Calculated properties

We ran r²SCAN on monoclinic copper uranate (P21/c, no. 14) and found that its compression modulus is 119 GPa.
When rhombohedral lithium hydrogen difluoride (R-3m, no. 166) is calculated with GGA-PBE, the compression modulus is 47 GPa.
We ran PET-OMAD-S (machine-learned potential) on tetragonal C3Si2Ta (I-4m2, no. 119) and found that its compression modulus is 207 GPa.
When cubic AgAuLi2 (Fm-3m, no. 225) is calculated with GGA-PBEsol, the compression modulus is 61 GPa.
We ran GGA-PBEsol on bcc vanadium and found that its compression modulus is 198 GPa. Experiment gives it a bulk modulus of 161.9 GPa (isothermal).
When rock-salt calcium sulphide is calculated with GGA-PBE, the compression modulus is 58 GPa. When it is measured, the bulk modulus is 64 GPa.
When cubic CdF3Li (Pm-3m, no. 221) is calculated with LDA, the compression modulus is 121 GPa.
We ran GGA-PBE on orthorhombic B2Mo2Pt (Immm, no. 71) and found that its compression modulus is 286 GPa.